First-principles data

| Crystal | Symmetry | Case | Method | Result | observed |
|---|---|---|---|---|---|
| LaCuOS | P4/nmm | (100) surface, ending in LaCuOS over LaCuOS | r²SCAN | outer atoms move out from slab middle (La) -0.12 Å; outer atoms move out from slab middle (Cu) -0.61 Å; outer atoms move out from slab middle (O) 0.16 Å; outer atoms move out from slab middle (S) -0.01 Å | - |
| Mg2SbAs3 | C2 | - | HSE12s | volume 25.7 Å³ per atom | - |
| Rb2WCl2F4 | C2/m | - | r2SCAN+U | mean electron mass 18.00 electron masses | - |
| MgZn3Ga2 intermetallic | Immm | - | r²SCAN | lattice constant a 4.099 Å; lattice constant b 7.903 Å; lattice constant c 12.47 Å | - |
| La2Ir4CuSi3 (lanthanum iridium copper silicide) | P-4m2 | - | r²SCAN | interband ε2 (0.5 eV) 41; interband ε2 (0.75 eV) 33; interband ε2 (1 eV) 32; interband ε2 (1.25 eV) 22; interband ε2 (1.5 eV) 25; interband ε2 (2 eV) 20 | - |
| Ti5NbAl6 | Immm | - | r²SCAN | volume 16.2 Å³ per atom | - |
| In2Ge2O7 | Fd-3m | - | revM06 | calculated smallest direct gap 5.307 eV | In2Ge2O7 (C2/m): band gap 4.43 eV |
| Ce2Rh6P (cerium rhodium phosphide) | Fm-3m | - | r²SCAN | mean Bader basin volume (Ce) 17.3 Å³; mean Bader basin volume (Rh) 17.2 Å³; mean Bader basin volume (P) 11.0 Å³ | - |